First-principles data

We ran r²SCAN with HSE06's shift on amorphous GeTeSe (atomic ratio Ge:Te:Se = 43:19:38) (remark: a learned potential made the glass) and found that its refractive index n at λ = 1550 nm is 3.404. We ran r²SCAN with HSE06's shift on amorphous InGeSe (atomic ratio In:Ge:Se = 18:37:45) (remark: a learned potential made the glass) and found that its refractive index n at λ = 1550 nm is 3.793. We ran r²SCAN with HSE06's shift on amorphous Ge20Si10Se40Te30 (remark: a learned potential made the glass) and found that its refractive index n at λ = 1550 nm is 2.928. We ran r²SCAN with HSE06's shift on amorphous GeAsTeSe (atomic ratio Ge:As:Te:Se = 28:27:20:25) (remark: a learned potential made the glass) and found that its refractive index n at λ = 1550 nm is 3.593.